DFT results

K3ThF8 [Pm-3m] / r²SCAN / volume of the unit cell: 216.6 Å³ / number of formula units Z: 1 / volume per atom: 18.05 Å³
PrAgSb2 [P4/nmm] / PBEsol / unit-cell volume: 194.3 Å³ / number of atoms in the cell: 8 / volume per atom: 24.28 Å³
AgPb3 [Pm-3m] / PET-OMAD-S (machine-learned potential) / volume of the conventional unit cell: 107.0 Å³ / number of formula units Z: 1 / volume per atom: 26.76 Å³
YbNiGe [Pnma] / r²SCAN / cell volume (12 atoms): 206.0 Å³
AuSbO2 [P6_3/mmc] / r²SCAN / conventional cell volume (Z = 2): 137.7 Å³
ordered In0.5Ga0.25Al0.25N [Cm] / PBE / unit cell volume (16 atoms): 215.8 Å³
Mg7SSe6 [Imm2] / MACE-MPA-0 (machine-learned potential) / unit cell volume (Z = 2): 744.0 Å³
RhPt5Ge2 [I422] / r²SCAN / cell volume: 240.0 Å³ / number of formula units Z: 2 / volume per atom: 15.00 Å³
MgYAg2Si2 [P-3m1] / PBEsol / unit cell volume (Z = 1): 109.1 Å³
SrAl2ZrO6 [P4/mmm] / PBEsol / unit cell volume: 99.29 Å³ / number of formula units Z: 1
calcium metatantalate [C2/c] / r²SCAN / unit cell volume (36 atoms): 406.8 Å³ / volume per atom: 11.30 Å³
PbZrO4 [P2/c] / PBEsol / unit-cell volume: 157.1 Å³ / number of formula units Z: 2